Compound; Functional; Remark; Result
orthorhombic AlInN2 (010) [wurtzite (10-10)] on top of tetragonal CaO2 (001); r²SCAN+rVV10 with HSE06 band edges; -; "valence band lineup (AlInN2 measured from CaO2) 1.29 eV; conduction band lineup (AlInN2 measured from CaO2) -1.31 eV"
tetragonal InGaP2 (100) [zincblende (110)] on top of tetragonal AlInAs2 (100) [zincblende (110)]; r²SCAN+rVV10 with HSE06 band edges; not checked against measurements; "valence band lineup (InGaP2 measured from AlInAs2) -0.24 eV; conduction band lineup (InGaP2 measured from AlInAs2) 0.14 eV"